Simulation summary

Formula & Symmetry & Functional & Calculated Eg,dir^TASK − Eg,fund^TASK [eV] \\
\hline
InO(NO3) & R-3 & TASK & 0.04 \\
GaLuO3 & P6_3cm, no. 185 & TASK & 0.00 \\